Calculated properties

trigonal CuMn2O6 (space group P-31m) / r²SCAN+U+rVV10 / energy above hull 179 meV/atom / density 4.81 g/cm³
triclinic C20H14I2N4O2 (space group P-1) / r²SCAN+rVV10 / energy above hull 408 meV/atom / cohesive energy 5.04 eV/atom / density 2.04 g/cm³ / formation energy with spin-orbit coupling 0.075 eV/atom